- Y-Ni-Au-Ga compound Y2NiAu3Ga4 (#115): r2SCAN energy above hull 64 meV/atom, cohesive energy 4.09 eV/atom, states at Fermi level 0.50 per eV per atom, unenhanced Sommerfeld coefficient 11.7 mJ/(mol K²), density 9.81 g/cm³, formation energy with spin-orbit coupling -0.665 eV/atom
- Bi3SiS6 (Cmc21): r²SCAN+rVV10 energy above hull 99 meV/atom, cohesive energy 3.52 eV/atom, states at Fermi level 0.47 per eV per atom, unenhanced Sommerfeld coefficient 11.0 mJ/(mol K²), density 5.70 g/cm³, formation energy with spin-orbit coupling -0.386 eV/atom
- W-Mn-Pt compound WMnPt14 (#123): r2SCAN energy above hull 22 meV/atom, cohesive energy 5.90 eV/atom, states at Fermi level 0.98 per eV per atom, unenhanced Sommerfeld coefficient 36.8 mJ/(mol K²), density 20.28 g/cm³, formation energy with spin-orbit coupling -0.215 eV/atom
- Ti-V-Co compound TiVCo (#63): r2SCAN energy above hull 43 meV/atom, cohesive energy 4.92 eV/atom, states at Fermi level 0.72 per eV per atom, unenhanced Sommerfeld coefficient 5.07 mJ/(mol K²), density 6.56 g/cm³
- Ca-Mg-Zn compound CaMg8Zn4 (#139): r2SCAN energy above hull 1 meV/atom, cohesive energy 1.78 eV/atom, states at Fermi level 0.30 per eV per atom, unenhanced Sommerfeld coefficient 9.2 mJ/(mol K²), density 3.13 g/cm³
- LaMoN2 (P4/mmm): PBEsol+DMFT electronic heat capacity coefficient γ 3.568 mJ/(mol K²)
- Ca2Ni3ZnAs4 (P-4m2): r2SCAN energy above hull 52 meV/atom, cohesive energy 3.80 eV/atom, states at Fermi level 0.31 per eV per atom, unenhanced Sommerfeld coefficient 7.3 mJ/(mol K²), density 6.12 g/cm³
- barium calcium tin antimonide (BaCaSn2Sb4) (#11): PET-MAD, harmonic, on a structure that the potential relaxed and DFT didn't ratio of the lowest phonon gap's upper edge to its lower (1 if there is no gap) by a learned potential 1, zero-point energy by a learned potential 18.8 meV per atom, vibrational entropy at 298 K by a learned potential 370.4 J/(mol K)
- yttrium molybdenum nitride (YMoN3) (#63): r2SCAN isochoric heat capacity (50 K) 12.5 J/(mol K), isochoric heat capacity (100 K) 37.5 J/(mol K), isochoric heat capacity (200 K) 72.0 J/(mol K), isochoric heat capacity (298 K) 91.5 J/(mol K), isochoric heat capacity (600 K) 113.5 J/(mol K), isochoric heat capacity (1000 K) 120.5 J/(mol K)
- Pd3Se2Te2 (#12): r2SCAN energy above hull 84 meV/atom, cohesive energy 3.41 eV/atom, states at Fermi level 0.46 per eV per atom, unenhanced Sommerfeld coefficient 7.56 mJ/(mol K²), density 7.49 g/cm³, formation energy with spin-orbit coupling -0.276 eV/atom
- VRuIrGa (F-43m): r2SCAN energy above hull 35 meV/atom, cohesive energy 5.75 eV/atom, states at Fermi level 0.68 per eV per atom, unenhanced Sommerfeld coefficient 6.40 mJ/(mol K²), density 12.65 g/cm³, formation energy with spin-orbit coupling -0.514 eV/atom
- Sr-In-Al-Sn compound Sr3InAlSn2 (#44): r2SCAN energy above hull 14 meV/atom, cohesive energy 3.21 eV/atom, states at Fermi level 0.28 per eV per atom, unenhanced Sommerfeld coefficient 4.55 mJ/(mol K²), density 4.62 g/cm³, formation energy with spin-orbit coupling -0.657 eV/atom